First-principles data

crystal	space group	case	method	remark	result
monoclinic ZrIn2I4Cl2	C2/m	-	r2SCAN+rVV10	-	energy above the hull (EAH) 28 meV/atom; cohesive energy 3.30 eV per atom; crystal density 4.75 g/cm³; SOC-corrected formation energy -1.096 eV per atom
monoclinic ordered Sc0.25Al0.75N	Cm	substitutional zirconium on the scandium site	r2SCAN with HSE06 band edges	further charges may be stable	number of unpaired electrons in the +1 charge state 0.00; number of unpaired electrons in the 0 charge state 1